Computed values

## AgInSiS4 (space group I-4)
PET-OMat-S (machine-learned potential) results
volume of the conventional unit cell (14 atoms): 327.9 Å³

## As₂Hf (space group No. 129)
OFR2 results
volume of the unit cell: 111.1 Å³
number of atoms in the cell: 6

## LuS₃Y (space group No. 155)
DFT-r2SCAN results
conventional cell volume (hexagonal axes, Z = 6): 737.4 Å³

## Au₄CeZn₂ (space group No. 139)
MS-PBEl results
remark: doubtful: the cell isn't fully relaxed
unit-cell volume: 254.2 Å³
number of atoms in the cell: 14

## Ge₂NbO₆Zr (space group No. 123)
DFT-r2SCAN results
cell volume: 133.2 Å³
number of atoms in the cell: 10

## HgMgP₄Si₂ (space group No. 82)
r2SCAN+rVV10 results
volume of the unit cell: 332.3 Å³
number of formula units Z: 2
volume per atom: 20.77 Å³

## BaMg₂Sn (space group No. 129)
DFT-r2SCAN results
volume of the unit cell (Z = 4): 504.5 Å³

## Se₈SnTa₂W (space group No. 156)
rVV10 results
volume of the unit cell: 281.5 Å³
number of formula units Z: 1

## Cu3TaTe4 (space group P-43m)
r2SCAN+rVV10 results
cell volume (Z = 1): 205.7 Å³
volume per atom: 25.71 Å³

## Nb (space group No. 227)
TPSS results
volume of the unit cell: 447.1 Å³
number of atoms in the cell: 24
volume per atom: 18.63 Å³

## Ge2As2STe4 (space group R3m)
DFT (LDA) results
cell volume (hexagonal axes): 682.5 Å³
number of atoms in the cell: 27

## 2H-NiO₃Sr
r2SCAN+U results
volume of the unit cell (10 atoms): 118.6 Å³

## CaBi2S4 (space group R-3m)
SevenNet-l3i5+D3(BJ) (machine-learned potential) results
unit-cell volume (hexagonal axes): 512.7 Å³
number of atoms in the cell: 21

## F₂KO₈RbSe₂ (space group No. 1)
DFT-HSE06 results
volume of the unit cell: 247.2 Å³
number of formula units Z: 1

## Ba₂HgO₄Pd (space group No. 123)
r2SCAN+rVV10 results
volume of the unit cell (8 atoms): 152.6 Å³
volume per atom: 19.08 Å³

## GaGe₃In₂La₃Y₃ (space group No. 5)
MACE-MPA-0 (machine-learned potential) results
unit cell volume (24 atoms): 648.7 Å³